Computed values

VNiF (R3m) / PBEsol / volume of the unit cell (hexagonal axes) 97.55 Å³ / number of formula units Z 3
TiW3Co8 (P-4m2) / r²SCAN (remark: doubtful) / volume of the unit cell (Z = 1) 148.9 Å³
BaLa2FeO5 (P4/mbm) / PBE+U / volume of the unit cell 286.4 Å³ / number of atoms in the cell 18
LaInAlSn (Pmmm) / r²SCAN / volume of the unit cell (4 atoms) 102.5 Å³
marcasite-type FeSe2 (Pnnm) / RPBE / volume of the unit cell 102.4 Å³ / number of formula units Z 2
CaMgAu6 (Pmm2) / r²SCAN / volume of the unit cell 148.2 Å³ / number of formula units Z 1
BiTaO4 (C2/c) / r²SCAN / volume of the unit cell (24 atoms) 316.8 Å³
antifluorite Rb2Te (Fm-3m) / PBE / volume of the unit cell 633.8 Å³ / number of formula units Z 4
MoW (P4/nmm) / PBEsol / volume of the unit cell 62.01 Å³ / number of formula units Z 2 / volume per atom 15.50 Å³
Sb3AsO2S4 (P2_1) / r2SCAN+D4 / volume of the unit cell 423.2 Å³ / number of formula units Z 2
IrPtCu2Al2 (Fmm2) / PBEsol / volume of the unit cell 338.8 Å³ / number of atoms in the cell 24
FeCo3B4 (Pm) / r²SCAN / volume of the unit cell 61.36 Å³ / number of atoms in the cell 8 / volume per atom 7.670 Å³